Calculated properties

antiperovskite Mn$_3$GaC was studied in SevenNet-l3i5 (machine-learned potential), where its unit-cell volume equals 56.02 Å³, its number of formula units Z equals 1 and its volume per atom equals 11.20 Å³.

Cd$_4$HgS$_3$Te$_2$ (R3m, no. 160) was studied in SevenNet-0+D3(BJ) (machine-learned potential), where its cell volume V (hexagonal axes) equals 866.8 Å³, its number of formula units Z equals 3 and its volume per atom equals 28.89 Å³.

Within PET-OMAD-S+D3(BJ) (machine-learned potential), SiO2 (Ima2) is found to have a unit-cell volume of 422.2 Å³ and a number of formula units Z of 8.

Sr4BiAsN (Cmcm) was studied in r2SCAN+rVV10, where its cell volume (28 atoms) equals 835.8 Å³.

K$_3$AgCl$_4$ (potassium silver chloride) (R3m, no. 160) was studied in r²SCAN, where its unit cell volume (hexagonal axes, 24 atoms) equals 732.0 Å³.

CuNb$_2$Sb$_3$ (copper niobium antimonide) (P$\bar{4}$m2, no. 115) was studied in r²SCAN, where its conventional cell volume equals 118.9 Å³ and its number of atoms in the cell equals 6.

Within r²SCAN, Y$_2$FeNi$_3$P$_4$ (yttrium iron nickel phosphide) (P$\bar{4}$m2, no. 115) is found to have a unit cell volume (10 atoms) of 142.9 Å³.

Within r²SCAN, Zr$_4$Si$_2$CN (P$\bar{3}$m1, no. 164) is found to have a unit cell volume (Z = 1) of 126.7 Å³.

Within r²SCAN, Sn$_2$InN (tin indium nitride) (R3m, no. 160) is found to have a conventional cell volume (hexagonal axes, 12 atoms) of 254.0 Å³ and a volume per atom of 21.16 Å³.

Within r²SCAN, In$_4$Sb$_3$P (P$\bar{4}$3m, no. 215) is found to have a cell volume V of 261.2 Å³ and a number of atoms in the cell of 8.

Within r²SCAN, the Y-Co-Ni compound YCo$_3$Ni$_2$ (P6/mmm, no. 191) is found to have a unit-cell volume of 81.72 Å³, a number of formula units Z of 1 and a volume per atom of 13.62 Å³.

Within r2SCAN+rVV10, K4Ra2SnAs4 (P61) is found to have a conventional cell volume of 2356 Å³ and a number of formula units Z of 6.

Na$_2$ZrN$_2$ (sodium zirconium nitride) (P$\bar{3}$m1, no. 164) was studied in rev-vdW-DF2, where its cell volume (Z = 1) equals 85.25 Å³.

CaRhSn2 (Cmcm) was studied in r2SCAN+SOC, where its volume of the conventional unit cell equals 355.4 Å³ and its number of atoms in the cell equals 16.

Pb$_2$CdSe$_3$ (lead cadmium selenide) (P$\bar{3}$m1, no. 164) was studied in PW91, where its unit cell volume equals 165.2 Å³ and its number of atoms in the cell equals 6.

GaAl$_4$As$_5$ (gallium aluminum arsenide) (I$\bar{4}$m2, no. 119) was studied in GGA-PBEsol, where its unit cell volume equals 456.2 Å³ and its number of atoms in the cell equals 20.